DFT results

compound, space group, system, method, remark, result
MgHg2S3, "Cmc21, #36", mercury-on-magnesium antisite defect, DD-RSH-CAM, further charges may be stable, transition level (3+/0) above Ev 0.14 eV; transition level (3+/0) below Ec 2.06 eV
molybdenum phosphide, "P-6m2, #187", -, r2SCAN, -, daylight transmittance of a 10 nm film 24 %; hyperbolic window width 0.00 eV; average interband ε₂ between 800 and 2500 nm 7.2
ScYTa2O8, "P2, #3", -, r2SCAN, without LO-TO splitting, highest optical phonon frequency at Γ 823 cm⁻¹
Pd3Ag2Sb2, "R-3m, #166", -, r2SCAN, -, modulus of elasticity in shear 16.9 GPa; Young's modulus (Y) 48.1 GPa; transverse contraction ratio 0.43; ρ 10.1 g/cm3; bulk modulus B 106 GPa; universal anisotropy factor AU 18
Ag2HgGeSe4, I-4, -, evGW0, -, theoretical band gap Eg 0.73 eV
RbCdBiF6, P312, -, HSE06, -, theoretical smallest valence-to-conduction band gap at the same k-point 6.128 eV
RbBiIn2Cl6, R3, -, PBEsol, -, electron band mass 1.85 m₀
Cu2MgSnSe4, P-42m, -, r2SCAN, -, EFG Vzz (Cu) 1.83 ×10²¹ V/m²; η of the EFG at Cu 0.38; abs(CQ) for Cu 9.72 MHz; highest NQR transition frequency for Cu 4.97 MHz; EFG Vzz (Mg) 0.07 ×10²¹ V/m²; η of the EFG at Mg 0.00
Ba4AgGaO6, "Cmcm, #63", under 20 GPa pressure, HSE06, -, theoretical band gap Eg 3.13 eV
non-crystalline Al0.45B0.25Ba0.21Si0.09O1.44, -, -, r²SCAN+rVV10, a learned potential made the glass, mass density 3.389 g/cm3; Young's modulus (Y) 67.091 GPa; mean coordination of the cations 4.728; average bond distance 2.083 Å; energy of formation ΔEf -3.089 eV per atom
rock-salt InSe, Fm-3m, "+3% uniaxial strain along [001], other dimensions held", r2SCAN, -, minimum optical phonon frequency ω_min at the Γ point (imaginary modes negative) 45.62 cm⁻¹
CuZrTiO5, "P212121, #19", T/K = 600, r2SCAN, -, 50% quantile of the κL-weighted phonon frequency distribution 65 cm⁻¹; 90% quantile of the κL-weighted phonon frequency distribution 387 cm⁻¹
bismuth selenobromide, "P63mc, #186", "under biaxial strain of +2.25% in the (0001) plane, other dimensions fixed", r²SCAN+D3(BJ), -, minimum optical phonon frequency ω_min at the Γ point (imaginary modes negative) 15.92 cm⁻¹
YCuC2, "Amm2, #38", -, MACE-MPA-0 (machine-learned potential), -, average volume per atom 12.5 Å³ per atom
C10H12F6FeN4O6S2, "P-1, #2", -, r²SCAN+rVV10, -, "number of 3d electrons per iron atom in filled states 6.1; iron 3d band centre (filled states only, valence band top at zero) -3.13 eV; number of 2p electrons per carbon atom in filled states 2.4; carbon 2p band centre (filled states only, valence band top at zero) -6.90 eV; number of 2p electrons per oxygen atom in filled states 4.8; oxygen 2p band centre (filled states only, valence band top at zero) -5.15 eV"
La5Te6, C2/m, -, r²SCAN+rVV10, -, bulk modulus B 45 GPa
ScGaAl2N4, P3m1, -1.5% uniaxial strain along [0001], MACE-MPA-0 (machine-learned potential), -, average volume per atom 11.8 Å³ per atom
K2AcReN4, "I-4, #82", -, r2SCAN, -, "number of 5d electrons per rhenium atom in filled states 4.5; rhenium 5d band centre (filled states only, valence band top at zero) -3.91 eV; number of 2p electrons per nitrogen atom in filled states 4.1; nitrogen 2p band centre (filled states only, valence band top at zero) -1.92 eV"
titanium oxybromide, "Pmmn, #59", -, HSE06, -, theoretical monolayer bandgap Eg 2.24 eV
Mg2(BO3)F, "Pnma, #62", "chlorine-for-oxygen substitution, Wyckoff 4c, x = 0.03, y = 0.25, z = 0.86", r²SCAN with HSE06 band edges, -, photoluminescence linewidth at room temperature for recombination of a valence-band hole with the defect in charge state -1 1.13 eV
BaVO3, "Cm, #8", -, r²SCAN+U, -, C11 206 GPa; C12 75.3 GPa; C13 57.4 GPa; C22 211 GPa; C23 56.7 GPa; C33 249 GPa
Li4Co3Sn3Sb2O16, "Cm, #8", -, r²SCAN+U, -, "number of 5s electrons per antimony atom in filled states 0.7; antimony 5s band centre (filled states only, valence band top at zero) -9.20 eV; number of 5p electrons per antimony atom in filled states 1.1; antimony 5p band centre (filled states only, valence band top at zero) -5.73 eV; number of 2p electrons per oxygen atom in filled states 5.1; oxygen 2p band centre (filled states only, valence band top at zero) -3.75 eV"
Sr2AmTiO6, P4/mmm, -, r2SCAN, -, highest magnetic moment on any atom 4.36 μ_B; saturation magnetisation μ_0M_s 0.00 T
MnTaTe5, "Cmcm, #63", -, r²SCAN+rVV10, -, bulk layer spacing d 6.84 Å; closest atomic contact between neighboring layers 4.00 Å